Rh2MnSi (space group Pmma) by DFT-r2SCAN => volume 13.4 Å³/atom
Li2LuSbS4 (space group C2) by DFT-HSE06 => energy of formation -1.35 eV/atom
OsAcSi3 (space group I4mm, No. 107) by DFT-r2SCAN => density 8.67 g/cm³, energy above competing phases 9 meV/atom, cohesive energy 5.71 eV/atom, states at Fermi level 0.39 per eV per atom
SnCrS2Cl (space group Pnma, No. 62) by DFT-PBE => net moment 0.60 μB/atom